compound  symmetry  functional  result
trigonal Sn2BO3Cl  P321  r2SCAN  unit cell volume 127.4 Å³; number of atoms in the cell 7; volume per atom 18.20 Å³
Mo2Ni3P  P63/mmc  r2SCAN  unit cell volume (12 atoms) 141.7 Å³
tetragonal AlSrBa2O  P4/mmm  MACE-MPA-0 (machine-learned potential)  unit cell volume (5 atoms) 156.8 Å³; volume per atom 31.36 Å³
rhombohedral Ge5S2Se2Te  R3m  PET-MAD-S 1.6 (machine-learned potential)  unit cell volume (hexagonal axes) 705.6 Å³; number of formula units Z 3